r2SCAN+D3(BJ)-ATM run on In₂AlN₃ [No. 164] finished: cell volume = 66.44 Å³, number of atoms in the cell = 6
r2SCAN+U run on K₈Ni₂W₃O₁₆ [No. 5] finished: cell volume = 1128 Å³, number of atoms in the cell = 58
r²SCAN run on Ti₆CN₂ [No. 136] finished: cell volume = 225.7 Å³, number of atoms in the cell = 18
r²SCAN run on SrHgSi [No. 74] finished: cell volume = 309.0 Å³, number of formula units Z = 4
r2SCAN+rVV10 run on Y₂CoSe₂F₄ [No. 10] finished: cell volume = 285.5 Å³, number of atoms in the cell = 18, volume per atom = 15.86 Å³
r²SCAN run on K6SeS2 [Immm] finished: cell volume = 632.2 Å³, number of atoms in the cell = 18
GGA-PBEsol run on GaAlInB₅N₈ [No. 6] finished: cell volume = 131.4 Å³, number of formula units Z = 1
r²SCAN run on RbCuH₂ [No. 123] finished: cell volume = 76.36 Å³, number of atoms in the cell = 4, volume per atom = 19.09 Å³